First-principles data

PBEsol, harmonic predicts that InSc2Se (space group P63/mmc) has a softest optical mode frequency at q = 0 in GGA-PBEsol (negative if unstable) of 63 cm^-1, a highest Γ-point phonon frequency without LO-TO splitting (PBEsol) of 277 cm^-1, a minimum phonon wavenumber over wave vectors that double the unit cell (DFT-PBEsol, negative when imaginary) of 24 cm^-1, a most negative phonon frequency (PBEsol, 0 if no imaginary modes) of 0 cm^-1, a maximum phonon frequency (PBEsol) of 277 cm^-1 and an average phonon frequency (PBEsol) of 162 cm^-1.
r²SCAN gives SnAl2O4 (space group Ama2) a NLO coefficient d_powder of 1.59 pm/V, a maximum second-order NLO coefficient d for co-polarized fundamental and SH waves of 2.76 pm/V and a Miller's delta of 0.106 pm/V.
r²SCAN gives Ru2RhAl3 (space group Cmmm) an interband ε2 averaged over 800–2500 nm of 12.
r²SCAN gives VPaScO6 (space group C2) a m(V) of 0.75 μB.
LDA gives NbZrCN (space group P4/mmm) a min. optical phonon freq. at Γ (imag. as negative) of 204.4 cm^-1.
r²SCAN+D3(BJ) gives 2H-WSe2 (space group P63/mmc) (+2.4% shear strain between [11-20] and [1-100]) a min. optical phonon freq. at Γ (imag. as negative) of 22.00 cm^-1.
r²SCAN gives Co5MnHf2B2 (space group P4/mbm) an electronic density of states N(EF) with SO coupling of 0.26 per eV per atom and an atomisation energy per atom including spin-orbit effects of 5.56 eV/atom.
r²SCAN predicts that B20 NiSi has an elastic constant C11 of 235 GPa, an elastic constant C12 of 187 GPa and an elastic constant C44 of 70.4 GPa.
r²SCAN+rVV10 gives PbAcCuS3 (space group P21/m) a convex hull distance ΔE_hull of 52 meV atom⁻¹, an energy of cohesion of 4.70 eV/atom, a ρ_calc of 6.59 g/cm³ and a formation energy E_f calculated with spin–orbit coupling (SOC) of -1.272 eV/atom.
r²SCAN predicts that Li3Pb2US6 (space group C2/m) has a convex hull distance ΔE_hull of 12 meV atom⁻¹, an energy of cohesion of 4.07 eV/atom, a ρ_calc of 5.32 g/cm³ and a formation energy E_f calculated with spin–orbit coupling (SOC) of -1.239 eV/atom.
r²SCAN gives Al2AuCu (space group Pmm2) an electronic density of states N(EF) with SO coupling of 0.25 per eV per atom.
r²SCAN0 gives Rb2Ge4O9 (space group P63/m) a calculated band gap of 6.13 eV.
r²SCAN+U predicts that Mn7P6O24 (space group P-1) has a μ0M of 0.57 T.
r²SCAN predicts that Ti4Sc10N15 (space group C2/m) has an incompressibility of 214 GPa.
HSE06 predicts that Cs2NaMnC6N6 (space group P21/c) has a calculated minimum vertical gap between the valence and conduction bands of 2.58 eV.
r²SCAN + SOC predicts that electrons in the conduction band of K3SbS4 (space group Cmc21) has a Seebeck coefficient (1e+18 cm⁻³ doping, 300 K) of -541 μV/K, a Seebeck coefficient (1e+19 cm⁻³ doping, 300 K) of -344 μV/K, a Seebeck coefficient (1e+20 cm⁻³ doping, 300 K) of -163 μV/K and a Seebeck coefficient (1e+21 cm⁻³ doping, 300 K) of -48 μV/K.